| Compound | Symmetry | Functional | Result |
|---|---|---|---|
| ZrTaC2 | P63/mmc | r2SCAN | unit cell volume 95.84 Å³; number of atoms in the cell 8; volume per atom 11.98 Å³ |
| La3Pt2O7 | I4/mmm | r2SCAN+rVV10 | cell volume V (24 atoms) 336.0 Å³ |